Calculated properties

crystal, space group, system, theory, lowest optical phonon at Γ (negative if imaginary) by a learned potential [cm⁻¹], highest phonon at Γ without the LO shift by a learned potential [cm⁻¹], lowest phonon among the waves that double the cell (negative if imaginary) by a learned potential [cm⁻¹], "most imaginary phonon (negative, or 0 if there is none) by a learned potential [cm⁻¹]", top of the phonon spectrum by a learned potential [cm⁻¹]
cubic BiCuSe2, No. 227, element: Cu, "a learned potential, harmonic, on a structure that the potential relaxed and DFT didn't", 27, 164, -34, -34, 173